DFT results

NaNF [P2₁/c, monoclinic] / r²SCAN / energy above hull: 63 meV/atom / cohesive energy: 4.16 eV/atom / density: 2.12 g/cm³
Pt6Ag2B [Fm-3m] / PBEsol / lowest optical phonon at the zone centre (negative if imaginary): 59.55 cm⁻¹ / electron-phonon coupling constant λ: 0.402 / electrons' mean free path at 300 K: 8.027 nm
Pd2SnSe3 [P-3m1] / r²SCAN / nearest neighbours (Pd–Se): 2.50 Å / nearest neighbours (Pd–Sn): 2.85 Å
CuPd₄Se₈ [F4̄3m, cubic] / r²SCAN / states at the Fermi level per eV per atom of its element (Cu 3d): 0.090 / states at the Fermi level per eV per atom of its element (Pd 4d): 0.38 / states at the Fermi level per eV per atom of its element (Se 4p): 0.38
sanguite (KCuCl₃) / r²SCAN+rVV10 shifted to the HSE06 gap / onset of direct absorption at 1 per μm: 3.00 eV / computed onset above band gap: 0.07 eV / onset of direct absorption at 10 per μm: 3.01 eV / direct absorption at 589 nm: 0.00 per μm / efficiency of an ideal solar cell 0.5 μm thick by direct absorption: 3.6 %
Ag on amorphous SiO2 / r²SCAN with HSE06 band edges (remark: a learned potential made the glass; doubtful) / hole barrier: 5.25 eV
In₂Se₅ [C2/m, monoclinic] / r²SCAN+rVV10 / elastic constant (C44): 15.4 GPa / elastic constant (C55): 9.9 GPa / elastic constant (C66): 8.7 GPa / elastic constant (C15): 1.3 GPa / elastic constant (C25): -2.7 GPa / elastic constant (C35): 5.7 GPa
CeCr₂Si₂C [P4/mmm, tetragonal] / r²SCAN / electrons per atom (filled shells, Ce 5d): 2.5 / electrons per atom (filled shells, Ce 4f): 1.1 / band centre from the Fermi level (filled shells, Ce 4f): -0.80 eV / electrons per atom (filled shells, Cr 3d): 5.1 / band centre from the Fermi level (filled shells, Cr 3d): -2.62 eV / electrons per atom (filled shells, Si 3p): 2.7
MnVBO₄ [Pnma, orthorhombic] / HSE06 / computed least direct gap: 2.52 eV / density: 4.54 g/cm³ / energy above competing phases: 59 meV/atom
ZnBe5N4 [P3m1] / r²SCAN / bulk modulus: 208 GPa
ZnRh₂O₄ [Fd3̄m, cubic], H interstitial defect, in the growth environment that most promotes this defect / r²SCAN with HSE06 band edges / formation energy with Fermi level in mid gap: 2.00 eV
ordered InTe₀.₅S₀.₅ [P3m1, trigonal], (101̄3) facet / r²SCAN+rVV10 (remark: perhaps lowered by a distortion) / surface energy: 0.2 J/m²
Ru₃Ir₄Co [Amm2, orthorhombic] / SevenNet-l3i5 (machine-learned potential) / volume: 14 Å³ per atom
alpha-YSF, absolute temperature 600 K / r²SCAN / median free path (heat carriers): 5.5 nm / median speed (heat carriers): 3.3 km/s / median lifetime (heat carriers): 1.6 ps
Rb₂AgAs₃Se₆ [P2₁/c, monoclinic], vacancy on the As sublattice, Wyckoff 4e, x = 0.39, y = 0.16, z = 0.51 / r²SCAN+rVV10 with HSE06 band edges (remark: further charges may be stable) / zero phonon line (electron capture at charge +1): 1.18 eV / relaxation energy (electron capture at charge +1): 0.80 eV / mean phonon energy (electron capture at charge +1): 8 meV / lower bound on the Huang Rhys factor (electron capture at charge +1): 101.2 / classical barrier to nonradiative capture (electron capture at charge +1): 0.05 eV
Rb₂Mg(H₂P₂O₇)₂·2H₂O [P1̄, triclinic] / r²SCAN / elastic constant (C11): 68.7 GPa / elastic constant (C12): 8.8 GPa / elastic constant (C13): 6.6 GPa / elastic constant (C22): 48.5 GPa / elastic constant (C23): 11.9 GPa / elastic constant (C33): 53.1 GPa
MgCl₂·H₂O [Pnma, orthorhombic] / r²SCAN+rVV10 (remark: without LO-TO splitting) / top optical phonon: 3660 cm⁻¹
Pb₃CdSSe₃ [Imm2, orthorhombic] / r²SCAN+rVV10 / lowest optical phonon at the zone centre (negative if imaginary): 27.16 cm⁻¹
MnPd₁₄Sb [P4/mmm, tetragonal] / r²SCAN / nearest neighbours (Mn–Pd): 2.76 Å / nearest neighbours (Pd–Pd): 2.76 Å / nearest neighbours (Pd–Sb): 2.77 Å
NaEuPS4 [P21/m] / r²SCAN / energy above hull: 10 meV/atom / cohesive energy: 3.90 eV/atom / density: 3.27 g/cm³
Li₂SrZn₂Ge₂ [R3̄m, rhombohedral] / r²SCAN / resistivity times mean free path along worst axis: 56.0 ×10⁻¹⁶ Ω m²